Computed values

When Zn2Au2MgCa in P-3m1, No. 164 is calculated with r2SCAN, the interband ε_2 at 3 eV is 12 and the interband ε_2 at 5 eV is 5.0.
When Hf4AlGe in I422 is calculated with r2SCAN, the interband ε_2 at 0.5 eV is 69, the interband ε_2 at 0.75 eV is 32, the interband ε_2 at 1 eV is 26, the interband ε_2 at 1.25 eV is 23, the interband ε_2 at 1.5 eV is 18 and the interband ε_2 at 2 eV is 15.